cubic Yb4Al6PoO12 (I-43m, No. 217) by DFT-r2SCAN → field gradient's asymmetry (O) 0.49, quadrupole coupling size (O) 1.50 MHz, highest NQR line (O) 0.433 MHz
cubic Cu3MgNi4O12 (Im-3, No. 204) by r2SCAN+U → field gradient's asymmetry (Ni) 0.00, quadrupole coupling size (Ni) 6.92 MHz, highest NQR line (Ni) 3.46 MHz, field gradient Vzz (O) -14.9 ×10²¹ V/m², field gradient's asymmetry (O) 0.18, quadrupole coupling size (O) 9.20 MHz
tetragonal MgInGa2 (P4/mmm, No. 123) by DFT-r2SCAN → field gradient's asymmetry (Ga) 0.63, quadrupole coupling size (Ga) 10.2 MHz, highest NQR line (Ga) 5.44 MHz
vacancy-ordered double perovskite Cs2TcCl6 (Fm-3m) by r2SCAN+rVV10 → field gradient's asymmetry (Cl) 0.00, quadrupole coupling size (Cl) 28.8 MHz, highest NQR line (Cl) 14.4 MHz
cubic LuNi2O4 (Fd-3m, No. 227) by r2SCAN+U → field gradient's asymmetry (O) 0.00, quadrupole coupling size (O) 3.24 MHz, highest NQR line (O) 0.972 MHz
orthorhombic Pd2PtCu (Cmmm, No. 65) by DFT-r2SCAN → field gradient's asymmetry (Pd) 0.78, field gradient Vzz (Cu) -1.14 ×10²¹ V/m², field gradient's asymmetry (Cu) 0.62
CaLaN (P3m1) by r2SCAN+rVV10 → field gradient's asymmetry (Ca) 0.00, field gradient's asymmetry (La) 0.00
CdZn3S4 (P-43m) by DFT-r2SCAN → field gradient's asymmetry (S) 0.00, quadrupole coupling size (S) 2.93 MHz, highest NQR line (S) 1.47 MHz
Tl2ZnMnF6 (Fm-3m) by r2SCAN+U → field gradient's asymmetry (Mn) 0.00, quadrupole coupling size (Mn) 0.089 MHz, highest NQR line (Mn) 0.027 MHz, field gradient Vzz (F) 7.54 ×10²¹ V/m², field gradient's asymmetry (F) 0.00
BaCu3Pd4O12 (Im-3) by r2SCAN+U → field gradient's asymmetry (O) 0.66, quadrupole coupling size (O) 10.3 MHz, highest NQR line (O) 2.89 MHz
rhombohedral Ba2Pd6AuB (R-3m, No. 166) by DFT-r2SCAN → field gradient's asymmetry (Ba) 0.00, field gradient Vzz (Pd) -7.53 ×10²¹ V/m², field gradient's asymmetry (Pd) 0.35
tetragonal WFe4Pt5 (P4/mmm, No. 123) by DFT-r2SCAN → field gradient's asymmetry (W) 0.00
Ba3HfIr2O9 (P63/mmc) by DFT-r2SCAN → field gradient's asymmetry (Hf) 0.00
tetragonal ScMgRh (I4mm, No. 107) by DFT-r2SCAN → field gradient's asymmetry (Rh) 0.00
AgIrCl6 (C2) by r2SCAN+rVV10 → field gradient's asymmetry (Ag) 0.50
LaRhIr2B2 (Cmmm) by DFT-r2SCAN → field gradient's asymmetry (B) 0.57
cubic YRu4As12 (Im-3, No. 204) by DFT-r2SCAN → field gradient's asymmetry (As) 0.48, quadrupole coupling size (As) 107 MHz, highest NQR line (As) 55.5 MHz
cubic Li4CeCu3F12 (Im-3, No. 204) by r2SCAN+U → field gradient's asymmetry (Cu) 0.38, quadrupole coupling size (Cu) 34.7 MHz, highest NQR line (Cu) 17.8 MHz, field gradient Vzz (F) 5.48 ×10²¹ V/m², field gradient's asymmetry (F) 0.11
cubic Co2MnSe4 (Fd-3m, No. 227) by DFT-r2SCAN → field gradient's asymmetry (Se) 0.00
MgSc2S4 (Fd-3m) by DFT-r2SCAN → field gradient's asymmetry (S) 0.00, quadrupole coupling size (S) 2.82 MHz, highest NQR line (S) 1.41 MHz
tetragonal ZrRhAu2 (I4/mmm, No. 139) by DFT-r2SCAN → field gradient's asymmetry (Zr) 0.00, field gradient Vzz (Rh) -11.3 ×10²¹ V/m², field gradient's asymmetry (Rh) 0.00
rhombohedral ordered ScSb0.5P0.5 (R-3m, No. 166) by DFT-r2SCAN → field gradient's asymmetry (P) 0.00
tetragonal Sr2CoCuN (P4/mmm, No. 123) by DFT-r2SCAN → field gradient's asymmetry (Cu) 0.00, quadrupole coupling size (Cu) 5.69 MHz, highest NQR line (Cu) 2.85 MHz, field gradient Vzz (N) -2.56 ×10²¹ V/m², field gradient's asymmetry (N) 0.00, quadrupole coupling size (N) 1.27 MHz